Pnma BaCO3(001) on F-43m BP(111)B
functional: r²SCAN+rVV10
work per unit area to separate the interface into two free surfaces: 0.74 J/m2
shortest nearest-neighbour distance across the interface: 1.45 Å
interface dipole potential: -3.64 eV

Ti2Pd4Ni2B (space group I4/mmm)
functional: PBEsol
remark: without LO-TO splitting
top zone-centre optical mode: 607 cm^-1

monoclinic KMgCuS2 (space group P2/c), at 1.5 GPa
functional: HISS
remark: without LO-TO splitting
top zone-centre optical mode: 427 cm^-1

orthorhombic MgSn2O3 (space group Pnma), Mg-on-Sn antisite defect (Mg_Sn), site 4c at 0.27 0.25 0.5, in the growth that favours it most
functional: r²SCAN with HSE06 band edges
remark: further charges may be stable
formation energy (charge 0, Fermi level at VBM): 1.04 eV
formation energy (charge -1, Fermi level at VBM): 2.40 eV
formation energy (charge -2, Fermi level at VBM): 3.70 eV

orthorhombic SrLa3Ni2N4 (space group Amm2), double counting: fixed, bands: pbesol, kelvin: 600
functional: PBEsol+DMFT at 600 K with a fixed double counting
magnetic-ion share of the DMFT DOS at the gap edge where that share is smaller (0 if gapless or if a wide band sets the gap): 0.00 %

triclinic C16H4F10N4 (space group P-1)
functional: r²SCAN+rVV10
B/G: 1.99
longitudinal elastic wave velocity (vl): 3.60 km/s
transverse elastic wave velocity vt: 1.98 km/s
average acoustic velocity: 2.20 km/s
Debye temp.: 302 K
minimum lattice thermal conductivity: 0.89 W/m·K

orthorhombic NiRhGe(112) surface (space group Pnma), no spin
functional: r²SCAN+rVV10
E_vac − EF: 4.90 eV

monoclinic CdCN3H6I3 (space group Cc)
functional: r²SCAN+rVV10
b-axis electron effective mass: 0.32 mₑ
me* at 4° from the (100) plane normal: 0.36 mₑ
me* (4° from [001]): 0.76 mₑ

orthorhombic Hf2TaPtSi4 (space group Pmm2)
functional: MACE-MPA-0 (machine-learned potential)
remark: doubtful: it relaxed to a cell whose proportions differ from the given one's by over 8%
formation energy: -0.37 eV atom⁻¹

orthorhombic Y2Se3 (yttrium sesquiselenide) (space group Fddd), (010) slab, top layer Y2Se3, then Y2Se3
functional: r²SCAN+rVV10
Y surface-atom displacement along the outward normal, referenced to the slab center: -0.12 Å

monoclinic Cs2InTiI6 (space group C2/m)
functional: r²SCAN+U+rVV10
V/N: 43.7 Å^3/atom

tetragonal Cu2FeAl (space group P4/mmm)
functional: r²SCAN
intraband plasma frequency: 4.06 eV
rms Fermi velocity ⟨v_F²⟩^(1/2): 3.91 ×10⁵ m/s
ρ0λ product: 14.0 ×10⁻¹⁶ Ω m²
lowest plasma frequency ωp: 2.15 eV
plasma frequency along the direction where it is highest: 4.73 eV
product of bulk resistivity and mean free path (ρ0λ) along the optimal axis: 11.0 ×10⁻¹⁶ Ω m²

orthorhombic ScCu5Ga7 (space group Imm2)
functional: r²SCAN
shear modulus: 56.9 GPa
Young modulus: 146 GPa
Poisson's ratio: 0.28
ρ: 7.57 g/cm3
modulus of hydrostatic compression: 112 GPa
universal anisotropy index A^U: 0.16

triclinic C16H20CoMo6N6O22 (space group P-1)
functional: r²SCAN+rVV10
total magnetic moment per atom: 0.04 μB per atom

triclinic FrHS2O7 (space group P-1)
functional: r²SCAN
calculated Eg (direct): 6.10 eV
bandgap calculated with spin–orbit coupling (SOC): 6.09 eV
calculated lowest direct energy gap with spin–orbit effects: 6.09 eV

monoclinic In2AlBSb4(010) surface (space group Cm), 10.7 Å film
functional: PBEsol
surface IP: 4.60 eV